Simulation summary

Ti2Si2O7 [C2/m]
functional: HSE
unit cell volume (22 atoms): 242.2 Å³